First-principles data

Calculations on Rh5Si2B (Pbam) with r2SCAN yield an average Bader charge of Rh of -0.40 e, an average Bader charge of Si of 0.91 e and an average Bader charge of B of 0.18 e.
Calculations on Sr(VO)2(AsO4)2 (P212121) with r²SCAN+U yield an average Bader charge of Sr of 1.71 e, an average Bader charge of V of 2.23 e, an average Bader charge of As of 2.83 e and an average Bader charge of O of -1.18 e.